Simulation summary

Mg₂CdS₃ (Cmc2₁) / r²SCAN / splitting between the lowest and next conduction bands at the conduction band minimum 1.27 eV / smallest energy separation to the next band among states near the valence band maximum 0.00 eV / lowest hole effective mass in any crystal direction 1.38 m₀ / mh* along the heaviest direction 2.41 m₀ / depth of the highest opposite-spin valence state below the valence band maximum 0.00 eV / splitting between the top two valence bands at the VBM 0.02 eV
Cs₄AuI₃ (P4/mmm) / r2SCAN+rVV10 / splitting between the lowest and next conduction bands at the conduction band minimum 0.89 eV / smallest energy separation to the next band among states near the valence band maximum 0.48 eV / lowest hole effective mass in any crystal direction 1.03 m₀ / mh* along the heaviest direction 2.37 m₀ / depth of the highest opposite-spin valence state below the valence band maximum 0.00 eV / splitting between the top two valence bands at the VBM 0.97 eV